Computed values

Calculations on Sc8As3Te4S (space group R-3m) with r2SCAN meta-GGA yield a scandium 3d occupation number per atom of 1.9, a centre of gravity of the occupied Sc 3d states with respect to the Fermi energy of -2.92 eV, an arsenic 4s occupation number per atom of 1.6, a centre of gravity of the occupied As 4s states with respect to the Fermi energy of -11.63 eV, an arsenic 4p occupation number per atom of 4.1 and a centre of gravity of the occupied As 4p states with respect to the Fermi energy of -3.54 eV.

Calculations on F₁₁OV₃ (space group P1, triclinic) with r2SCAN+U+rVV10 shifted to the HSE06 gap yield an optical absorption edge at 1 μm⁻¹ (direct transitions only) of 3.00 eV, a calculated absorption onset relative to the band gap of 0.05 eV, an optical absorption edge at 10 μm⁻¹ (direct transitions only) of 3.28 eV, an α_direct at λ = 589 nm of 0.00 per μm and a limiting efficiency of a 0.5-micrometre-thick solar cell based on the direct absorption spectrum of 4.0 %.

Calculations on Cl₄MnNa₂ (space group Pbam, orthorhombic) with r2SCAN+U yield a Pugh's ratio B/G of 2.17, a longitudinal sound velocity v_L of 4.34 km s⁻¹, a shear sound velocity of 2.32 km s⁻¹, an average sound velocity of 2.59 km s⁻¹, a Debye temperature T_D of 273 K and a κ_ph,min of 0.62 W/(m·K).

Calculations on O₂₄P₆Sn₃W (space group R3, rhombohedral) with r2SCAN meta-GGA yield a powder SHG coefficient of 1.93 pm/V, a max. d_SHG (all polarizations parallel) of 2.78 pm/V and a Miller's ratio of 0.263 pm/V.

With r2SCAN meta-GGA, we obtain for GeMgO₆Te (space group P-31c, trigonal) an effective mass of electrons of 0.40 mₑ.

With r2SCAN meta-GGA, we obtain for LaNi2SnSb (space group P4/nmm) a D(E_F) of 0.46 per eV per atom.

Calculations on ordered Ga₀.₂₅Al₀.₇₅N (space group Cm, monoclinic) (-0.5% biaxial strain in the (001) plane) with PBEsol on HSE06 bands+SOC yield an electron mobility averaged over all directions at room temperature of 868.7 cm² V⁻¹ s⁻¹, a μ_n (∥ strain plane, avg., 300 K) of 834.9 cm² V⁻¹ s⁻¹, a μ_e at room temperature (⊥ strained plane) of 936.2 cm² V⁻¹ s⁻¹, an isotropically averaged hole mobility (T = 300 K) of 58.95 cm² V⁻¹ s⁻¹, a hole mobility at room temperature averaged over directions in the strained plane of 65.44 cm² V⁻¹ s⁻¹ and a hole mobility perpendicular to the strained plane at room temperature of 45.97 cm² V⁻¹ s⁻¹. Experiment gives Ga0.25Al0.75N (alloy, P63mc) an electron mobility of 26 cm²/(V s) (film, 5.6e+18 carriers per cm³, n-type, Si-doped).

With r2SCAN meta-GGA, we obtain for the As 3d core level of ordered InSb₀.₂₅As₀.₇₅ (space group P-43m, cubic) (reference: arsenic, in space group 166) an electron binding energy with the Fermi level taken as zero of 40.19 eV, a binding energy shift ΔE_B of -1.51 eV, an initial-state BE shift of -1.45 eV and a final-state screening contribution to the chemical shift of -0.06 eV.

Calculations on Y3In4 (space group R-3) with r2SCAN meta-GGA yield an ε″ (interband, 3 eV) of 12 and an ε″ (interband, 5 eV) of 6.9.

Calculations on monoclinic ScOF (space group P21/c) with HSE06 hybrid DFT yield a calculated electronic band gap of 6.4 eV.

Calculations on V_Zn in ordered ZnSiAs₀.₅P₁.₅ (space group C2, monoclinic) (in the growth that favours it most) with r2SCAN with HSE06 band edges (remark: further charges may be stable) yield an E_form (E_F at midgap) of 1.82 eV.

Calculations on Al₄Fe₇Ge₆ (space group Im-3m, cubic) with r2SCAN meta-GGA yield a saturation magnetization of 0.49 T and an electron spin polarisation at ε_F of -72 %.